DFT results

When rubidium sodium gallium fluoride (Rb2NaGaF6) (space group Fm-3m, no. 225) is calculated with DFT-r2SCAN, the unit cell volume (Z = 4) is 588.4 Å³. When Pb2TiSiO6 (space group P4/mmm) is calculated with SevenNet-0 (machine-learned potential), the unit cell volume is 115.9 Å³ and the number of formula units Z is 1. We ran DFT (LDA) on ordered Sn0.25Ge0.75 (space group P-4m2, no. 115) and found that its unit cell volume is 101.4 Å³, its number of atoms in the cell is 4 and its volume per atom is 25.36 Å³. When Ag2HfCl6 (space group R-3) is calculated with PET-MAD-S 1.6+D3(BJ) (machine-learned potential), the unit cell volume (hexagonal axes) is 655.0 Å³ and the number of formula units Z is 3. When manganese iron gallium arsenide (Mn3Fe3GaAs) (space group P-4m2, no. 115) is calculated with SevenNet-l3i5 (machine-learned potential), the unit cell volume is 98.37 Å³ and the number of atoms in the cell is 8. We ran DFT-HSE06 on Hf2SiGeO8 (space group I-4m2, no. 119) and found that its unit cell volume is 265.7 Å³, its number of formula units Z is 2 and its volume per atom is 11.07 Å³. When bismuth vanadium oxide (BiVO3) (space group Cc, no. 9) is calculated with PBE+U, the unit cell volume is 255.8 Å³ and the number of formula units Z is 4. We ran r²SCAN+SOC on intermetallic TaNb3Ga4 (space group Cm, no. 8) and found that its unit cell volume is 262.3 Å³ and its number of formula units Z is 2. When RbBiF6 (space group Fm-3m) is calculated with PBE0, the unit cell volume is 894.4 Å³, the number of atoms in the cell is 32 and the volume per atom is 27.95 Å³. When magnesium zinc mercury telluride (MgZnHgTe3) (space group Imm2, no. 44) is calculated with DFT-PBEsol, the unit cell volume (12 atoms) is 381.9 Å³. When intermetallic NiMg (space group Pm-3m, no. 221) is calculated with DFT-PBE, the unit cell volume is 29.02 Å³ and the number of formula units Z is 1. When Al4BN2As3 (space group Cm, no. 8) is calculated with DFT-PBEsol, the unit cell volume is 311.4 Å³, the number of atoms in the cell is 20 and the volume per atom is 15.57 Å³. When manganese iron chromium nitride (MnFeCr10N12) (space group P4mm, no. 99) is calculated with DFT-r2SCAN, the unit cell volume is 214.8 Å³ and the number of atoms in the cell is 24. When HgBe5Te6 (space group Cm) is calculated with DFT-PBEsol, the unit cell volume (Z = 2) is 572.5 Å³. We ran PET-OMAD-S (machine-learned potential) on lanthanum lutetium tin nitride (La2LuSnN) (space group P4/mmm, no. 123) and found that its unit cell volume (Z = 1) is 120.2 Å³. We ran DFT-r2SCAN on Ta2Mo2SiB6 (space group Cmmm, no. 65) and found that its unit cell volume is 216.0 Å³ and its number of atoms in the cell is 22. We ran DFT-HSE06 on Al5Sb3As2 (space group Cm) and found that its unit cell volume is 532.4 Å³, its number of formula units Z is 2 and its volume per atom is 26.62 Å³. We ran DFT-r2SCAN on Hf2ReMn3 (space group P63/mmc) and found that its unit cell volume is 188.3 Å³ and its number of atoms in the cell is 12. When cadmium mercury selenide (CdHgSe2) (space group P-4m2, no. 115) is calculated with Stillinger-Weber (force field), the unit cell volume is 111.6 Å³, the number of formula units Z is 1 and the volume per atom is 27.91 Å³. When K4NpO5 (space group P-1) is calculated with DFT-r2SCAN, the unit cell volume is 354.8 Å³ and the number of formula units Z is 2. When K2AgF3 (space group P-3m1) is calculated with DFT-PBEsol, the unit cell volume (Z = 1) is 102.4 Å³. We ran DFT-r2SCAN on NaBe2BO3F2 (space group R32, no. 155) (remark: doubtful: it relaxed to a cell whose proportions differ from the given one's by over 8%) and found that its unit cell volume (hexagonal axes, 27 atoms) is 265.8 Å³. We ran DFT-r2SCAN on SrO (strontia) (space group P6_3/mmc, no. 194) and found that its unit cell volume (4 atoms) is 81.24 Å³. We ran r²SCAN+rVV10 on CsIn2Sb2 (space group Immm) and found that its unit cell volume (10 atoms) is 366.2 Å³.